Computed values

| compound | symmetry | method | result |
|---|---|---|---|
| Al3 Ge1 La2 Pd4 | P-4m2 | r2SCAN | energy above hull 52 meV/atom; cohesive energy 4.78 eV/atom; states at Fermi level 0.61 per eV per atom; unenhanced Sommerfeld coefficient 14.3 mJ/(mol K²); density 7.24 g/cm³ |
| C1 In1 Mo1 Sc2 | P4/mmm | r2SCAN | energy above hull 106 meV/atom; cohesive energy 5.24 eV/atom; states at Fermi level 0.47 per eV per atom; unenhanced Sommerfeld coefficient 5.50 mJ/(mol K²); density 6.05 g/cm³ |
| Rh3 Sn2 Y1 | P6mm | r2SCAN | energy above hull 3 meV/atom; cohesive energy 5.21 eV/atom; states at Fermi level 0.24 per eV per atom; unenhanced Sommerfeld coefficient 3.36 mJ/(mol K²); density 8.95 g/cm³; formation energy with spin-orbit coupling -0.716 eV/atom |
| Ge1 Sn2 Y1 | P4/mmm | r2SCAN | energy above hull 150 meV/atom; cohesive energy 3.99 eV/atom; states at Fermi level 0.49 per eV per atom; unenhanced Sommerfeld coefficient 4.64 mJ/(mol K²); density 6.93 g/cm³; formation energy with spin-orbit coupling -0.359 eV/atom |
| Ru1 Ti2 V3 | P63/mmc | r2SCAN | energy above hull 32 meV/atom; cohesive energy 5.21 eV/atom; states at Fermi level 0.51 per eV per atom; unenhanced Sommerfeld coefficient 7.20 mJ/(mol K²); density 6.56 g/cm³ |
| Ir1 Ru1 Ti2 | Fm-3m | r2SCAN | energy above hull 35 meV/atom; cohesive energy 6.56 eV/atom; states at Fermi level 0.95 per eV per atom; unenhanced Sommerfeld coefficient 9.00 mJ/(mol K²); density 11.06 g/cm³; formation energy with spin-orbit coupling -0.866 eV/atom |
| Zr3BiN | Cmcm | r2SCAN | energy above hull 18 meV/atom; cohesive energy 5.84 eV/atom; states at Fermi level 0.54 per eV per atom; unenhanced Sommerfeld coefficient 6.35 mJ/(mol K²); density 8.69 g/cm³; formation energy with spin-orbit coupling -0.999 eV/atom |
| CaBe2Ge2-type ThCo2P2 | - | r2SCAN | energy above hull 0.0 meV/atom; cohesive energy 5.47 eV/atom; states at Fermi level 0.29 per eV per atom; unenhanced Sommerfeld coefficient 3.40 mJ/(mol K²); density 9.32 g/cm³; formation energy with spin-orbit coupling -1.038 eV/atom |
| Sc4RuAl | C2/c | r2SCAN | energy above hull 100 meV/atom; cohesive energy 4.67 eV/atom; states at Fermi level 0.95 per eV per atom; unenhanced Sommerfeld coefficient 13.50 mJ/(mol K²); density 3.92 g/cm³ |
| Sr2NiSi2 | C2/m | r2SCAN | energy above hull 113 meV/atom; cohesive energy 3.95 eV/atom; states at Fermi level 0.57 per eV per atom; unenhanced Sommerfeld coefficient 6.70 mJ/(mol K²); density 4.13 g/cm³ |
| La6PtP2Se3 | C2/m | r²SCAN+rVV10 | energy above hull 42 meV/atom; cohesive energy 5.86 eV/atom; states at Fermi level 0.54 per eV per atom; unenhanced Sommerfeld coefficient 15.2 mJ/(mol K²); density 6.57 g/cm³; formation energy with spin-orbit coupling -1.962 eV/atom |
| Ba2Pd4ZnSb3 | P-4m2 | r2SCAN | energy above hull 36 meV/atom; cohesive energy 3.79 eV/atom; states at Fermi level 0.47 per eV per atom; unenhanced Sommerfeld coefficient 11.2 mJ/(mol K²); density 7.95 g/cm³; formation energy with spin-orbit coupling -0.824 eV/atom |
| Ca2 Ga1 In1 | Fm-3m | r2SCAN | energy above hull 50 meV/atom; cohesive energy 2.86 eV/atom; states at Fermi level 0.43 per eV per atom; unenhanced Sommerfeld coefficient 4.08 mJ/(mol K²); density 4.16 g/cm³ |
| Sr2RhIr3Si4 | P-4m2 | r2SCAN | energy above hull 73 meV/atom; cohesive energy 5.80 eV/atom; states at Fermi level 0.42 per eV per atom; unenhanced Sommerfeld coefficient 9.8 mJ/(mol K²); density 9.13 g/cm³; formation energy with spin-orbit coupling -0.885 eV/atom |
| Co1 Ni1 Pd1 S4 | Imma | r2SCAN | energy above hull 33 meV/atom; cohesive energy 4.08 eV/atom; states at Fermi level 0.37 per eV per atom; unenhanced Sommerfeld coefficient 6.09 mJ/(mol K²); density 5.33 g/cm³ |
| Rh2 Si1 Sr2 | C2/c | r2SCAN | energy above hull 11 meV/atom; cohesive energy 4.46 eV/atom; states at Fermi level 0.53 per eV per atom; unenhanced Sommerfeld coefficient 6.25 mJ/(mol K²); density 6.00 g/cm³ |
| Ca3 Ir3 Zn1 | Cmcm | r2SCAN | energy above hull 22 meV/atom; cohesive energy 4.65 eV/atom; states at Fermi level 0.46 per eV per atom; unenhanced Sommerfeld coefficient 7.56 mJ/(mol K²); density 8.44 g/cm³; formation energy with spin-orbit coupling -0.484 eV/atom |
| As2 Ca1 Ni4 | R-3m | r2SCAN | energy above hull 38 meV/atom; cohesive energy 4.29 eV/atom; states at Fermi level 0.64 per eV per atom; unenhanced Sommerfeld coefficient 10.57 mJ/(mol K²); density 6.88 g/cm³ |
| Ba1 Ca1 Ir2 N2 | P-4m2 | r2SCAN | energy above hull 7 meV/atom; cohesive energy 5.38 eV/atom; states at Fermi level 0.28 per eV per atom; unenhanced Sommerfeld coefficient 3.96 mJ/(mol K²); density 8.81 g/cm³; formation energy with spin-orbit coupling -0.711 eV/atom |
| Au1 Hf2 Ni2 Zn3 Zr1 | Amm2 | r2SCAN | energy above hull 10 meV/atom; cohesive energy 4.41 eV/atom; states at Fermi level 0.56 per eV per atom; unenhanced Sommerfeld coefficient 11.79 mJ/(mol K²); density 11 g/cm³; formation energy with spin-orbit coupling -0.473 eV/atom |
| O8 Pt4 Rb1 | R-3m | r2SCAN | energy above hull 62 meV/atom; cohesive energy 4.27 eV/atom; states at Fermi level 0.54 per eV per atom; unenhanced Sommerfeld coefficient 16.6 mJ/(mol K²); density 7.26 g/cm³; formation energy with spin-orbit coupling -0.733 eV/atom |
| Ge1 O4 Pt1 | Cmmm | r2SCAN | energy above hull 41 meV/atom; cohesive energy 4.67 eV/atom; states at Fermi level 0.012 per eV per atom; unenhanced Sommerfeld coefficient 0.18 mJ/(mol K²); density 9.07 g/cm³; formation energy with spin-orbit coupling -1.198 eV/atom |
| Mg1 Pd3 Zr2 | P-3m1 | r2SCAN | energy above hull 42 meV/atom; cohesive energy 4.88 eV/atom; states at Fermi level 0.74 per eV per atom; unenhanced Sommerfeld coefficient 10.50 mJ/(mol K²); density 8.19 g/cm³ |
| Ga1 In3 Ti12 | P4/mmm | r2SCAN | energy above hull 12 meV/atom; cohesive energy 4.36 eV/atom; states at Fermi level 0.60 per eV per atom; unenhanced Sommerfeld coefficient 22.6 mJ/(mol K²); density 5.63 g/cm³ |
| B2 Ba1 Ir1 Ru1 | I-4m2 | r2SCAN | energy above hull 0.0 meV/atom; cohesive energy 6.08 eV/atom; states at Fermi level 0.52 per eV per atom; unenhanced Sommerfeld coefficient 6.10 mJ/(mol K²); density 8.34 g/cm³; formation energy with spin-orbit coupling -0.503 eV/atom |
| Co1 Rh1 Y3 | P21/m | r2SCAN | energy above hull 40 meV/atom; cohesive energy 4.92 eV/atom; states at Fermi level 0.68 per eV per atom; unenhanced Sommerfeld coefficient 8.00 mJ/(mol K²); density 6.14 g/cm³ |
| Ti13Ni2 | P-1 | r2SCAN | energy above hull 41 meV/atom; cohesive energy 4.75 eV/atom; states at Fermi level 1.03 per eV per atom; unenhanced Sommerfeld coefficient 36.5 mJ/(mol K²); density 5.06 g/cm³ |
| Ca2 S3 Sc1 | P-3m1 | r2SCAN | energy above hull 42 meV/atom; cohesive energy 5.15 eV/atom; states at Fermi level 0.28 per eV per atom; unenhanced Sommerfeld coefficient 3.96 mJ/(mol K²); density 2.93 g/cm³ |
| La2 S3 Y1 | I4/mmm | r2SCAN | energy above hull 30 meV/atom; cohesive energy 5.83 eV/atom; states at Fermi level 0.54 per eV per atom; unenhanced Sommerfeld coefficient 7.62 mJ/(mol K²); density 5.32 g/cm³ |
| VFeAu | I4mm | r2SCAN | energy above hull 88 meV/atom; cohesive energy 4.31 eV/atom; states at Fermi level 0.50 per eV per atom; unenhanced Sommerfeld coefficient 3.57 mJ/(mol K²); density 11.52 g/cm³; formation energy with spin-orbit coupling -0.082 eV/atom |
| Al2 Sc2 Zn1 | P4/mbm | r2SCAN | energy above hull 63 meV/atom; cohesive energy 3.76 eV/atom; states at Fermi level 0.38 per eV per atom; unenhanced Sommerfeld coefficient 4.50 mJ/(mol K²); density 3.65 g/cm³ |
| Co1 Sc6 Sn2 | P-62m | r2SCAN | energy above hull 27 meV/atom; cohesive energy 4.42 eV/atom; states at Fermi level 0.77 per eV per atom; unenhanced Sommerfeld coefficient 16.38 mJ/(mol K²); density 4.76 g/cm³; formation energy with spin-orbit coupling -0.491 eV/atom |